DFT results

LaCuMg2Se4 (Cmcm) | DFT (r2SCAN) | elastic stiffness constant C11: 135 GPa | elastic stiffness constant C12: 40.1 GPa | elastic stiffness constant C13: 44.9 GPa | elastic stiffness constant C22: 108 GPa | elastic stiffness constant C23: 49.7 GPa | elastic stiffness constant C33: 94.6 GPa
Ba3Sr2Mg3 (No. 71) | DFT (r2SCAN) | elastic stiffness constant C11: 24.2 GPa | elastic stiffness constant C12: 9.1 GPa | elastic stiffness constant C13: 11.9 GPa | elastic stiffness constant C22: 29.1 GPa | elastic stiffness constant C23: 3.8 GPa | elastic stiffness constant C33: 28.6 GPa
Nb2S3 (No. 12) | DFT (r2SCAN) | elastic stiffness constant C11: 126 GPa | elastic stiffness constant C12: 65.5 GPa | elastic stiffness constant C13: 62.3 GPa | elastic stiffness constant C23: 69.2 GPa | elastic stiffness constant C33: 170 GPa
BaSrCuGeSi2 (No. 69) | DFT (r2SCAN) | elastic stiffness constant C44: 32.2 GPa | elastic stiffness constant C55: 56.7 GPa | elastic stiffness constant C66: 40.4 GPa
CuMoO4-III | DFT (r2SCAN) | elastic stiffness constant C45: 5.5 GPa | elastic stiffness constant C46: -0.7 GPa | elastic stiffness constant C56: -6.3 GPa
sulvanite Cu3NbSe4 | DFT (r2SCAN) | elastic stiffness constant C11: 82.6 GPa | elastic stiffness constant C12: 16.2 GPa | elastic stiffness constant C44: 20.5 GPa
ZnV2O2F8 (P-1) | r²SCAN+rVV10 | elastic stiffness constant C45: 3.1 GPa | elastic stiffness constant C46: 4.9 GPa | elastic stiffness constant C56: 5.2 GPa
Hf3Zr2Bi2 (No. 12) | DFT (r2SCAN) | elastic stiffness constant C11: 157 GPa | elastic stiffness constant C12: 84.4 GPa | elastic stiffness constant C13: 60.5 GPa | elastic stiffness constant C22: 138 GPa | elastic stiffness constant C23: 93.2 GPa | elastic stiffness constant C33: 158 GPa
NaSm3SiS7 (No. 173) | DFT (r2SCAN) | elastic stiffness constant C11: 119 GPa | elastic stiffness constant C12: 38.6 GPa | elastic stiffness constant C13: 54.9 GPa | elastic stiffness constant C33: 108 GPa | elastic stiffness constant C44: 43.9 GPa
C14H14O2S (No. 7) | r²SCAN+rVV10 | elastic stiffness constant C46: 0.0 GPa
Rb3GeS3 (No. 12) | r²SCAN+rVV10 | elastic stiffness constant C44: 17.2 GPa | elastic stiffness constant C55: 16.3 GPa | elastic stiffness constant C66: 9.0 GPa | elastic stiffness constant C15: 6.5 GPa | elastic stiffness constant C25: 0.3 GPa | elastic stiffness constant C35: 4.0 GPa
Nd2Mo4O15 (No. 2) | DFT (r2SCAN) | elastic stiffness constant C45: -0.1 GPa | elastic stiffness constant C46: 1.6 GPa | elastic stiffness constant C56: 6.2 GPa
BaRh3Zn2 (No. 191) | DFT (r2SCAN) | elastic stiffness constant C11: 173 GPa | elastic stiffness constant C12: 85.0 GPa | elastic stiffness constant C13: 86.3 GPa | elastic stiffness constant C33: 214 GPa | elastic stiffness constant C44: 54.2 GPa
La4Cu2Ag5 (P2/m) | DFT (r2SCAN) | elastic stiffness constant C11: 77.8 GPa | elastic stiffness constant C12: 47.1 GPa | elastic stiffness constant C13: 52.9 GPa | elastic stiffness constant C22: 74.0 GPa | elastic stiffness constant C23: 54.9 GPa | elastic stiffness constant C33: 68.7 GPa
MgNiRuSn (No. 216) | DFT (r2SCAN) | elastic stiffness constant C11: 198 GPa | elastic stiffness constant C12: 130 GPa | elastic stiffness constant C44: 95.3 GPa
Ni2MnS4 (Imma) | DFT (r2SCAN) | elastic stiffness constant C44: 48.2 GPa | elastic stiffness constant C55: 43.9 GPa | elastic stiffness constant C66: 39.7 GPa
PdSiS3 (No. 12) | r²SCAN+rVV10 | elastic stiffness constant C44: 19.7 GPa | elastic stiffness constant C55: 4.5 GPa | elastic stiffness constant C66: 5.6 GPa | elastic stiffness constant C15: -1.3 GPa | elastic stiffness constant C25: -0.5 GPa | elastic stiffness constant C35: 0.9 GPa
CaY2ScS4 (No. 10) | DFT (r2SCAN) | elastic stiffness constant C44: 74.8 GPa | elastic stiffness constant C55: 74.9 GPa | elastic stiffness constant C66: 56.0 GPa | elastic stiffness constant C15: -27.1 GPa | elastic stiffness constant C25: 27.8 GPa | elastic stiffness constant C35: -1.4 GPa
SrCuO2(O2) (P-1) | DFT (r2SCAN) | elastic stiffness constant C45: -11.0 GPa | elastic stiffness constant C46: 0.8 GPa | elastic stiffness constant C56: 0.9 GPa
Rh2S3 (No. 60) | DFT (r2SCAN) | elastic stiffness constant C11: 295 GPa | elastic stiffness constant C12: 86.4 GPa | elastic stiffness constant C13: 81.3 GPa | elastic stiffness constant C22: 279 GPa | elastic stiffness constant C23: 132 GPa | elastic stiffness constant C33: 274 GPa
CrWMoO6 (P-31c) | r²SCAN+U | elastic stiffness constant C11: 365 GPa | elastic stiffness constant C12: 152 GPa | elastic stiffness constant C13: 143 GPa | elastic stiffness constant C33: 225 GPa | elastic stiffness constant C44: 123 GPa | elastic stiffness constant C15: 17.4 GPa
Y2CoIrAl4 (Amm2) | DFT (r2SCAN) | elastic stiffness constant C44: 35.7 GPa | elastic stiffness constant C55: 58.2 GPa | elastic stiffness constant C66: 94.5 GPa
ZrNi2Pt (Cmcm) | DFT (r2SCAN) | elastic stiffness constant C44: 57.6 GPa | elastic stiffness constant C55: 66.7 GPa | elastic stiffness constant C66: 91.6 GPa
NiCu2Au (No. 139) | DFT (r2SCAN) | elastic stiffness constant C11: 212 GPa | elastic stiffness constant C12: 157 GPa | elastic stiffness constant C13: 160 GPa | elastic stiffness constant C33: 211 GPa | elastic stiffness constant C44: 75.9 GPa | elastic stiffness constant C66: 86.3 GPa